MoNi6Sb (Pmm2) was studied in r2SCAN, where its elastic constant (C44) equals 75.6 GPa, its elastic constant (C55) equals 59.3 GPa and its elastic constant (C66) equals 53.6 GPa. Within r2SCAN, BaRuV₂O₈ (C2/m, no. 12) is found to have an elastic constant (C44) of 37.4 GPa, an elastic constant (C55) of 25.4 GPa, an elastic constant (C66) of 28.3 GPa, an elastic constant (C15) of -16.1 GPa, an elastic constant (C25) of -11.8 GPa and an elastic constant (C35) of -7.9 GPa. C2H4N8O2Zn (C2/c) was studied in r2SCAN+rVV10, where its elastic constant (C44) equals 9.2 GPa, its elastic constant (C55) equals 31.7 GPa, its elastic constant (C66) equals 17.8 GPa, its elastic constant (C15) equals 21.9 GPa, its elastic constant (C25) equals 10.5 GPa and its elastic constant (C35) equals 27.7 GPa. Within r2SCAN, CaPt₃O₆ (Cmmm, no. 65) is found to have an elastic constant (C44) of 43.4 GPa, an elastic constant (C55) of 50.7 GPa and an elastic constant (C66) of 107 GPa. BaPd(IO₃)₄ (P1, no. 1) was studied in r2SCAN, where its elastic constant (C24) equals 2.4 GPa, its elastic constant (C25) equals 1.7 GPa, its elastic constant (C26) equals -2.2 GPa, its elastic constant (C34) equals 0.9 GPa, its elastic constant (C35) equals 4.8 GPa and its elastic constant (C36) equals -2.2 GPa. Ti₄AgIn₃ (I4/mmm, no. 139) was studied in r2SCAN, where its elastic constant (C11) equals 151 GPa, its elastic constant (C12) equals 93.7 GPa, its elastic constant (C13) equals 66.9 GPa, its elastic constant (C33) equals 167 GPa, its elastic constant (C44) equals 76.9 GPa and its elastic constant (C66) equals 84.4 GPa. Cs₄FeO₄ (P2₁/c, no. 14) was studied in r2SCAN+U, where its elastic constant (C11) equals 37.2 GPa, its elastic constant (C12) equals 16.2 GPa, its elastic constant (C13) equals 21.9 GPa, its elastic constant (C22) equals 45.9 GPa, its elastic constant (C23) equals 14.9 GPa and its elastic constant (C33) equals 38.1 GPa. Within r2SCAN, LaY(AsO₄)₂ (I-4, no. 82) is found to have an elastic constant (C11) of 240 GPa, an elastic constant (C12) of 125 GPa, an elastic constant (C13) of 99.7 GPa, an elastic constant (C33) of 202 GPa, an elastic constant (C44) of 58.2 GPa and an elastic constant (C66) of 79.6 GPa.